HSE06+SOC predicts that electrons in the conduction band of monoclinic CuGeSiP<sub>3</sub> (space group Cm) has a maximum S²σ/τ at 300 K for abs(S) ≥ 100 μV/K of 12 ×10¹⁰ W/(m K² s) and a maximum S²σ/τ at 600 K for abs(S) ≥ 100 μV/K of 39 ×10¹⁰ W/(m K² s).
hybrid DFT (HSE06) predicts that tetragonal cadmium beryllium sulfide CdBeS<sub>2</sub> (space group I-42d) has an atomic volume of 19 Å^3/atom.
r2SCAN with HSE06 band edges gives a substitutional Cr impurity at the Zr site (Cr<sub>Zr</sub>) in cubic barium platinum zirconium oxide Ba<sub>2</sub>PtZrO<sub>6</sub> (space group Fm-3m) (in the growth that favours it most) (remark: further charges may be stable) a formation energy at the VBM for charge state +1 of 1.30 eV, a formation energy at the VBM for charge state 0 of 2.18 eV and a formation energy at the VBM for charge state -1 of 3.49 eV.
DFT (LDA) gives La2PbI2 (space group R-3m) (+1% biaxial strain in the (001) plane, other dimensions held) a strong-absorption onset (α = 10 μm⁻¹) of 0.608 eV, a reflectance (589 nm) of 26.07 %, an optical constant n at 589 nm of 2.269, an extinction coefficient at 589 nm of 1.261, an optical constant n at 193 nm of 1.033 and an extinction coefficient at 193 nm of 1.709.
DFT (r2SCAN) predicts that SrCu2Sb2 (space group P4/nmm) has a shear modulus of elasticity of 23 GPa and an E of 61 GPa.
DFT (r2SCAN) predicts that orthorhombic platinum germanide Pt<sub>3</sub>Ge<sub>2</sub> (space group Pnma) (at 300 K) has a third-order force as a percentage of the second-order force for classical thermal displacements of 22, a four-phonon percentage of the total scattering rate of heat-carrying phonons of 13 and a tunnelling contribution as a percentage of thermal conductivity of 24.
vdW-DF3-opt2 predicts that gray As (+2% uniaxial strain along [1-100], other dimensions held) has a lowest zone-center optical phonon frequency (negative if imaginary) of 163.6 cm^-1.
DFT (r2SCAN) gives the (211) surface of AgAl3 (space group Pm-3m) a work function Φ of 4.3 eV.
r2SCAN+DMFT at 600 K with a fixed double counting predicts that cubic intermetallic TiCo<sub>7</sub> (space group Fm-3m) (remark: with mostly assumed scattering) has an electronic thermal conductivity κ<sub>e</sub> in the paramagnetic state at 600 K from DMFT of 47.5 W/(m K).
r2SCAN+U gives monoclinic gallium neptunium tin bromide GaNpSn<sub>2</sub>Br<sub>8</sub> (space group P2/m) a saturation magnetisation μ_0M_s of 0.11 T.
r2SCAN+U gives Li4Co3OF11 (space group P1) a m<sub>e</sub>* of 36.00 mₑ.
r2SCAN+rVV10 predicts that Y5SbAs4 (space group I4/m) has a Sb-site V<sub>zz</sub> of -2.85 ×10²¹ V/m², a η<sub>Q</sub>(Sb) of 0.00, a magnitude of the Sb quadrupole coupling constant of 37.4 MHz, a highest nuclear quadrupole resonance frequency of antimony of 11.2 MHz, an As-site V<sub>zz</sub> of -1.43 ×10²¹ V/m² and a η<sub>Q</sub>(As) of 0.22.